DFT results

Mg3Pt2Al (Fd-3m) by r²SCAN (remark: without LO-TO splitting) → highest phonon wavenumber at q = 0 (without LO–TO splitting) 350 cm⁻¹
rhombohedral BiAlO3, biaxially strained by +1.6% in the (11-20) plane by r²SCAN (remark: without LO-TO splitting) → highest phonon wavenumber at q = 0 (without LO–TO splitting) 731 cm⁻¹
Ba2Nb2O7 (C2/m) by BEEF-vdW (remark: without LO-TO splitting) → highest phonon wavenumber at q = 0 (without LO–TO splitting) 857 cm⁻¹
Y5AgS8 (I-4) by r²SCAN (remark: without LO-TO splitting) → highest phonon wavenumber at q = 0 (without LO–TO splitting) 319 cm⁻¹
Co2Si (Fm-3m), biaxially strained by +2% in the (001) plane by DFT-LDA (remark: without LO-TO splitting) → highest phonon wavenumber at q = 0 (without LO–TO splitting) 435 cm⁻¹
K2CdTiO4 (I-4) by MACE-MPA-0 (machine-learned potential) (remark: doubtful: it relaxed to a cell whose proportions differ from the given one's by over 8%; without LO-TO splitting) → highest phonon wavenumber at q = 0 (without LO–TO splitting) 702 cm⁻¹
Ta3W6Mo2 (C2/m) by PET-OMat-S (machine-learned potential) (remark: without LO-TO splitting) → highest phonon wavenumber at q = 0 (without LO–TO splitting) 228 cm⁻¹
TiNbC (R3m) by PET-OMAD-S (machine-learned potential) (remark: without LO-TO splitting) → highest phonon wavenumber at q = 0 (without LO–TO splitting) 672 cm⁻¹
Be2Zn3SSe4 (Cm) by PET-MAD-S 1.6+D3(BJ) (machine-learned potential) (remark: without LO-TO splitting) → highest phonon wavenumber at q = 0 (without LO–TO splitting) 553 cm⁻¹
Cu3VSSe3 (R3m) by HSE12s (remark: without LO-TO splitting) → highest phonon wavenumber at q = 0 (without LO–TO splitting) 455 cm⁻¹
In2Bi (Fm-3m) by GGA-PBEsol (remark: doubtful: differences from other cells or methods may come from unequal k-meshes, smearings or other settings; without LO-TO splitting) → highest phonon wavenumber at q = 0 (without LO–TO splitting) 91 cm⁻¹
MgIn2SnAs4 (I-42m) by MACE-MPA-0+D3(BJ) (machine-learned potential) (remark: without LO-TO splitting) → highest phonon wavenumber at q = 0 (without LO–TO splitting) 305 cm⁻¹
RbAg2YCl6 (R-3) by DFT-LDA (remark: without LO-TO splitting) → highest phonon wavenumber at q = 0 (without LO–TO splitting) 261 cm⁻¹
TiSn4S8Se2 (C2/m) by PET-OMat-S+D3(BJ) (machine-learned potential) (remark: without LO-TO splitting) → highest phonon wavenumber at q = 0 (without LO–TO splitting) 329 cm⁻¹
BaTa2Se6 (P-31m) by HSE (remark: without LO-TO splitting) → highest phonon wavenumber at q = 0 (without LO–TO splitting) 234 cm⁻¹
Cs3AuBr2 (I4/mmm), with the lattice vectors of Cs3AuI2 by PBEsol+D3 (remark: without LO-TO splitting) → highest phonon wavenumber at q = 0 (without LO–TO splitting) 76 cm⁻¹